Computed values

crystal; symmetry; method; result
CaAg3Al2; #65; optB88-vdW; "volume of the conventional unit cell 238.6 Å³; number of atoms in the cell 12; volume per atom 19.89 Å³"
ZrRuPtSi2; #119; r2SCAN; "volume of the conventional unit cell 155.8 Å³; number of formula units Z 2; volume per atom 15.58 Å³"
Na3Sr3AsSb2; #189; HSE06; "volume of the conventional unit cell 274.0 Å³; number of formula units Z 1"
Pt2AgZn; #123; PBE; volume of the conventional unit cell (4 atoms) 62.34 Å³
Cs2CaSnO4; #29; r2SCAN; "volume of the conventional unit cell 1421 Å³; number of formula units Z 8"
NpMoO4; #65; r2SCAN+U; volume of the conventional unit cell (Z = 2) 160.0 Å³
Al2Ga2P3As; #42; GFN1-xTB (tight binding); "volume of the conventional unit cell 704.1 Å³; number of formula units Z 4"
MgZn2N2; #164; PBEsol+D3; "volume of the conventional unit cell 52.66 Å³; number of formula units Z 1; volume per atom 10.53 Å³"